DFT results

compound & space group & method & remark & magnetic moment [μB per formula unit] \\
\hline
FeTe & #63 & GGA-PBEsol & - & 0.00 \\
SbCl5·H2O & P1 & r2SCAN+D4 & - & 0.00 \\
Na$_7$P$_5$O$_{16}$ & #15 & r2SCAN+rVV10 & - & 0.00 \\
La2TbAg & I4/mmm & r²SCAN & another spin order may be lower & 6.73 \\
L12 Pt$_3$Fe & - & GGA-PBEsol & not the ground state & 4.25 \\
spinel Yb$_2$CdS$_4$ & - & HSEsol & in its own antiferromagnetic order & 0.00 \\
Ni3Cr2O8 & C2221 & r2SCAN+U & - & 0.00 \\
ZnAg$_2$Mn$_2$O$_6$ & #148 & HSE12s & another spin order may be lower & 6.00 \\
Zr$_2$RuO$_6$ & #29 & r²SCAN & - & 0.00 \\
Na$_2$AsS$_3$ & #12 & HSE & - & 0.00 \\
ScHf4N5 & Immm & r²SCAN & - & 0.00 \\
KBN & #174 & r²SCAN & - & 0.00 \\
blue gold (AuIn$_2$) & - & r2SCAN+rVV10 & - & 0.00 \\
VPd6Au2 & C2/m & GGA-PBEsol & another spin order may be lower & 0.77 \\
LiInGeAs & #166 & r2SCAN+rVV10 & - & 0.00 \\
AgRhTeO6 & P-31c, #163 & r²SCAN & - & 0.00 \\
BiCrO3 & R3c & r²SCAN & not the ground state & 3.0 \\
CeU$_4$CN$_4$ & #166 & r²SCAN & - & 0.00 \\
Cu$_4$Ag$_3$ & #139 & r²SCAN & - & 0.00 \\
SrTa2N4 & P21/c & HSE & - & 0.00 \\
β-V$_4$As$_3$ & - & r²SCAN & - & 0.00 \\
Sr3Ca4Cd4Sb4Te5 & R-3m & r2SCAN+rVV10 & - & 0.00 \\
Ga$_5$C & #119 & r²SCAN & - & 0.00 \\
TlPdF$_4$ & #15 & r²SCAN & - & 0.00 \\